Formula	Space group	Functional	Mass density [g/cm^3]	Decomposition energy (negative if stable) [meV atom⁻¹]	E$_{coh}$ [eV per atom]
rhombohedral BeCrN$_2$	R3m, #160	r²SCAN	4.88	168	4.99